With r²SCAN, we obtain for ordered Cd0.5Zn0.5Se0.25Te0.75 (Cm) an average distance from the Cd site to its 4 nearest neighbors of 2.780 Å.